First-principles data

SnSi4C2Ge3 [Cm] was studied in GGA-PBEsol, where its conventional cell volume (20 atoms) equals 344.2 Å³. Within MACE-MPA-0 (machine-learned potential), SnEuO2S [P4/mmm] is found to have a unit cell volume of 86.03 Å³ and a number of atoms in the cell of 5.